## Ca₄HfAs₄ (P-43n)
r2SCAN meta-GGA results
total magnetic moment per formula unit: 0.00 μB

## Cs₂CrS₃ (Cmce)
r²SCAN+rVV10 results
magnetic moment: 2.00 μB per formula unit

## GaNb₄S₈ (F-43m)
optB86b-vdW results
net moment: 0.00 μB/formula unit

## W₂VS₅Te (P3m1)
r²SCAN+D3(BJ) results
remark: another spin order may be lower
magnetic moment per formula unit: 0.91 μB

## Co₂Cu₃Fe₃ (Pm)
r2SCAN meta-GGA results
remark: another spin order may be lower
net magnetic moment: 12.29 μB per formula unit

## HfNbNi₂ (R3m)
r2SCAN meta-GGA results
magnetic moment: 0.00 μB per formula unit

## BaSrRhNiO6 (F-43m)
r2SCAN meta-GGA results
remark: another spin order may be lower
magnetic moment: 5.0 μB per formula unit

## TlNiIO₆ (P312)
r2SCAN meta-GGA results
total magnetic moment: 0.00 μB per formula unit

## Cs₂I (I4₁/amd)
DFT (PBE) results
net moment per formula unit: 0.00 μB

## KB₂F₇ (Pca2₁)
r2SCAN meta-GGA results
net moment: 0.00 μB/formula unit

## K₂YbH₂F₂ (I4/mmm)
r²SCAN+rVV10 results
magnetic moment: 0.00 μB/formula unit

## SrTeF6 (R-3)
r2SCAN meta-GGA results
magnetic moment: 0.00 μB per formula unit